Calculated properties

Formula & System & Method & Metastable transition level above valence band (+1/0) [eV] \\
\hline
monoclinic HfO$_2$ & Sr substituting for Hf complexed with W substituting for Hf & r²SCAN & 0.10 \\